formula, space group, method, remark, result
Nd2Ti2O7, Fd-3m, DFT-HSE06, -, unit cell volume 1090 Å³; number of atoms in the cell 88; volume per atom 12.39 Å³
CoNi₂Zn₂P₂S₂, P1, r2SCAN+rVV10, -, conventional cell volume 1086 Å³; number of formula units Z 8
RbAg₂I₃, Pmn2₁, r2SCAN+rVV10, -, cell volume 466.8 Å³; number of atoms in the cell 12; volume per atom 38.90 Å³
LiPt₄Au₂Cd, Pmmm, DFT (LDA), -, volume of the unit cell (8 atoms) 122.7 Å³; volume per atom 15.34 Å³
AlSb, Pa3̄, SevenNet-0 (machine-learned potential), -, conventional cell volume 440.8 Å³; number of formula units Z 8
Ce3UB3C5, Pmm2, SevenNet-0 (machine-learned potential), -, unit-cell volume 152.4 Å³; number of formula units Z 1
Sr₂AuSb, Fm3̄m, DFT-r2SCAN, -, volume of the unit cell (16 atoms) 491.1 Å³
BaTaNbO6, Pc, DFT-r2SCAN, -, conventional cell volume 249.8 Å³; number of atoms in the cell 18; volume per atom 13.88 Å³
CaO, -, DFT-PBEsol, -, conventional cell volume 109.8 Å³; number of atoms in the cell 8
CsGdCdSe₃, Cmcm, r2SCAN+rVV10, -, cell volume (Z = 4) 754.3 Å³; volume per atom 31.43 Å³
HfSn₄S₈Se₂, C2/m, r2SCAN+D3(BJ), -, cell volume V 710.1 Å³; number of formula units Z 2
CaHg2, P6/mmm, PET-MAD-S 1.6 (machine-learned potential), -, cell volume 76.05 Å³; number of formula units Z 1
Cd2Zn2TeSe3, C2, DFT-r2SCAN, -, unit-cell volume 432.5 Å³; number of atoms in the cell 16
La2IrGaSb, P4/mmm, MACE-MPA-0 (machine-learned potential), -, volume of the unit cell 149.0 Å³; number of formula units Z 1
RbTa₂O₅, Cmmm, SevenNet-0 (machine-learned potential), -, cell volume V (Z = 2) 210.3 Å³
WIrCu, I4mm, AM05, -, volume of the conventional unit cell (6 atoms) 82.62 Å³
Ti5CrN6, C2/m, DFT-HSE06, not the ground state; doubtful, unit cell volume (Z = 2) 222.3 Å³
Zr₃GeO₈, P4̄3m, SCAN, -, unit cell volume 129.8 Å³; number of formula units Z 1
Hf₃Pd, P4/mmm, optPBE-vdW, -, unit-cell volume 80.79 Å³; number of formula units Z 1
Ir₅CoAl₆, Cmmm, PET-OMat-S (machine-learned potential), -, cell volume 321.5 Å³; number of atoms in the cell 24; volume per atom 13.39 Å³
Zr₆PtCu, Pm3̄, HISS, -, conventional cell volume 161.5 Å³; number of formula units Z 1
NiSi₂, Fm3̄m, rSCAN, -, cell volume 156.8 Å³; number of atoms in the cell 12; volume per atom 13.07 Å³
MgYSn₂, P4/mmm, vdW-DF, -, cell volume (Z = 1) 105.4 Å³; volume per atom 26.34 Å³
Ti₂Al₃, I4/mmm, DFT-PBEsol, -, cell volume 158.4 Å³; number of atoms in the cell 10
K₂Ti₃F₁₁, Amm2, r2SCAN+U, -, unit cell volume (Z = 2) 536.6 Å³
Ti₂VPt, P4/mmm, DFT-r2SCAN, -, volume of the conventional unit cell 60.59 Å³; number of atoms in the cell 4
Zr3N2S, P63/mmc, r2SCAN+rVV10, -, unit cell volume 164.8 Å³; number of formula units Z 2
MgUHf22O24N16, P1, r2SCANh, -, unit-cell volume (Z = 1) 891.5 Å³; volume per atom 13.93 Å³
PtPdCo₂, C2/m, DFT-PBEsol, -, unit-cell volume 103.3 Å³; number of atoms in the cell 8
SmZn₅, F4̄3m, r2SCAN+rVV10, -, unit-cell volume (Z = 4) 410.6 Å³
MgInGaSnP4, I-4, DFT-HSE06, -, unit cell volume (Z = 2) 381.8 Å³
YCu₃Sc₂S₆, P2/m, DFT-r2SCAN, -, unit cell volume (Z = 2) 454.1 Å³